Calculated properties

Crystal, Symmetry, Method, Remark, Result
RbK2Cu3Sb2, R-3m, r2SCAN+rVV10 shifted to the HSE06 gap, -, "calculated absorption onset energy minus bandgap 0.02 eV; threshold energy for direct absorption of 10 per micrometer 2.21 eV; direct absorption coefficient at 589 nm 5.2 per μm; ideal solar cell efficiency η (thickness L = 0.5 μm, direct absorption) 25.9 %"
Au2KNa3P2, Pm, r2SCAN shifted to the HSE06 gap, -, "calculated absorption onset energy minus bandgap 0.35 eV; threshold energy for direct absorption of 10 per micrometer 1.63 eV; direct absorption coefficient at 589 nm 31 per μm; ideal solar cell efficiency η (thickness L = 0.5 μm, direct absorption) 22.0 %"
MnO6Sr2Ta, C2/m, r2SCAN+U shifted to the HSE06 gap, -, "calculated absorption onset energy minus bandgap 0.44 eV; threshold energy for direct absorption of 10 per micrometer 4.58 eV; direct absorption coefficient at 589 nm 0.00 per μm; ideal solar cell efficiency η (thickness L = 0.5 μm, direct absorption) 4.5 %"
Ca2ErPaSb4, P2/m, r2SCAN+rVV10 shifted to the HSE06 gap, 4f levels left out, "calculated absorption onset energy minus bandgap 0.29 eV; threshold energy for direct absorption of 10 per micrometer 1.15 eV; direct absorption coefficient at 589 nm 45 per μm; ideal solar cell efficiency η (thickness L = 0.5 μm, direct absorption) 7.8 %"
CaAl2As2, R-3m, r2SCAN shifted to the HSE06 gap, -, "calculated absorption onset energy minus bandgap 1.25 eV; threshold energy for direct absorption of 10 per micrometer 2.49 eV; direct absorption coefficient at 589 nm 1.5 per μm; ideal solar cell efficiency η (thickness L = 0.5 μm, direct absorption) 7.0 %"
GeSeTe, P1, r2SCAN+rVV10 shifted to the HSE06 gap, -, "calculated absorption onset energy minus bandgap 0.08 eV; threshold energy for direct absorption of 10 per micrometer 1.02 eV; direct absorption coefficient at 589 nm 21 per μm; ideal solar cell efficiency η (thickness L = 0.5 μm, direct absorption) 21.9 %"
AgBiOSe, P4/nmm, r2SCAN shifted to the HSE06 gap + spin-orbit coupling, -, "calculated absorption onset energy minus bandgap 0.29 eV; threshold energy for direct absorption of 10 per micrometer 1.77 eV; direct absorption coefficient at 589 nm 22 per μm; ideal solar cell efficiency η (thickness L = 0.5 μm, direct absorption) 23.1 %"
AsBr4Rb, Cmcm, r2SCAN+rVV10 shifted to the HSE06 gap, -, "calculated absorption onset energy minus bandgap 0.06 eV; threshold energy for direct absorption of 10 per micrometer 1.11 eV; direct absorption coefficient at 589 nm 21 per μm; ideal solar cell efficiency η (thickness L = 0.5 μm, direct absorption) 30.9 %"
CaO6PdPt2, Cmmm, r2SCAN shifted to the HSE06 gap, -, "calculated absorption onset energy minus bandgap 0.38 eV; threshold energy for direct absorption of 10 per micrometer 2.92 eV; direct absorption coefficient at 589 nm 0.41 per μm; ideal solar cell efficiency η (thickness L = 0.5 μm, direct absorption) 15.6 %"
AlSSi, R-3m, r2SCAN+rVV10 shifted to the HSE06 gap, -, "calculated absorption onset energy minus bandgap 1.31 eV; threshold energy for direct absorption of 10 per micrometer 3.33 eV; direct absorption coefficient at 589 nm 0.00 per μm; ideal solar cell efficiency η (thickness L = 0.5 μm, direct absorption) 3.7 %"
CsBaVSe4, P21/m, r2SCAN+rVV10 shifted to the HSE06 gap, -, "calculated absorption onset energy minus bandgap 0.16 eV; threshold energy for direct absorption of 10 per micrometer 2.42 eV; direct absorption coefficient at 589 nm 2.0 per μm; ideal solar cell efficiency η (thickness L = 0.5 μm, direct absorption) 19.4 %"
AsCuO5Zn, Pnnm, r2SCAN shifted to the HSE06 gap, -, "calculated absorption onset energy minus bandgap 0.05 eV; threshold energy for direct absorption of 10 per micrometer 2.43 eV; direct absorption coefficient at 589 nm 0.00 per μm; ideal solar cell efficiency η (thickness L = 0.5 μm, direct absorption) 18.6 %"
Ag2S3Se, Cc, r2SCAN shifted to the HSE06 gap, -, "calculated absorption onset energy minus bandgap 0.11 eV; threshold energy for direct absorption of 10 per micrometer 2.67 eV; direct absorption coefficient at 589 nm 0.00 per μm; ideal solar cell efficiency η (thickness L = 0.5 μm, direct absorption) 14.3 %"
BaSr3Pb2, Pmc21, r2SCAN shifted to the HSE06 gap + spin-orbit coupling, -, "calculated absorption onset energy minus bandgap 0.24 eV; threshold energy for direct absorption of 10 per micrometer 1.09 eV; direct absorption coefficient at 589 nm 57 per μm; ideal solar cell efficiency η (thickness L = 0.5 μm, direct absorption) 1.8 %"
AsSSe, P21, r2SCAN+rVV10 shifted to the HSE06 gap, -, "calculated absorption onset energy minus bandgap 0.33 eV; threshold energy for direct absorption of 10 per micrometer 2.49 eV; direct absorption coefficient at 589 nm 0.00 per μm; ideal solar cell efficiency η (thickness L = 0.5 μm, direct absorption) 14.2 %"
Ca3GeN3, R-3, r2SCAN shifted to the HSE06 gap, -, calculated absorption onset energy minus bandgap 0.42 eV; threshold energy for direct absorption of 10 per micrometer 2.06 eV
o-zirconium(IV) nitride, -, r2SCAN shifted to the HSE06 gap, -, "calculated absorption onset energy minus bandgap 0.20 eV; threshold energy for direct absorption of 10 per micrometer 3.13 eV; direct absorption coefficient at 589 nm 0.38 per μm; ideal solar cell efficiency η (thickness L = 0.5 μm, direct absorption) 17.5 %"
chromium diselenide, R3m, r2SCAN+rVV10 shifted to the HSE06 gap, -, "calculated absorption onset energy minus bandgap 0.37 eV; threshold energy for direct absorption of 10 per micrometer 0.76 eV; direct absorption coefficient at 589 nm 21 per μm; ideal solar cell efficiency η (thickness L = 0.5 μm, direct absorption) 6.1 %"
Fr2Ni3S4, Fmmm, r2SCAN+rVV10 shifted to the HSE06 gap, -, "calculated absorption onset energy minus bandgap 0.40 eV; threshold energy for direct absorption of 10 per micrometer 3.00 eV; direct absorption coefficient at 589 nm 0.00 per μm; ideal solar cell efficiency η (thickness L = 0.5 μm, direct absorption) 5.8 %"
Cl6Cr2Rb, P-31m, r2SCAN+U+rVV10 shifted to the HSE06 gap, -, "calculated absorption onset energy minus bandgap 0.01 eV; threshold energy for direct absorption of 10 per micrometer 0.61 eV; direct absorption coefficient at 589 nm 0.00 per μm; ideal solar cell efficiency η (thickness L = 0.5 μm, direct absorption) 5.2 %"
Mg2MoNbO6, R3, r2SCAN+U shifted to the HSE06 gap, -, "calculated absorption onset energy minus bandgap 0.04 eV; threshold energy for direct absorption of 10 per micrometer 2.64 eV; direct absorption coefficient at 589 nm 0.00 per μm; ideal solar cell efficiency η (thickness L = 0.5 μm, direct absorption) 10.5 %"
Cs3AcBi2Se6, C2/m, r2SCAN+rVV10 shifted to the HSE06 gap, -, "calculated absorption onset energy minus bandgap 0.30 eV; threshold energy for direct absorption of 10 per micrometer 3.07 eV; direct absorption coefficient at 589 nm 0.00 per μm; ideal solar cell efficiency η (thickness L = 0.5 μm, direct absorption) 5.1 %"
BrIRb, I4/mmm, r2SCAN+rVV10 shifted to the HSE06 gap, -, "calculated absorption onset energy minus bandgap 0.15 eV; threshold energy for direct absorption of 10 per micrometer 3.01 eV; direct absorption coefficient at 589 nm 0.00 per μm; ideal solar cell efficiency η (thickness L = 0.5 μm, direct absorption) 5.0 %"
BrCr3I6Se, P3m1, r2SCAN+U+rVV10 shifted to the HSE06 gap, -, "calculated absorption onset energy minus bandgap 0.32 eV; threshold energy for direct absorption of 10 per micrometer 2.00 eV; direct absorption coefficient at 589 nm 22 per μm; ideal solar cell efficiency η (thickness L = 0.5 μm, direct absorption) 22.6 %"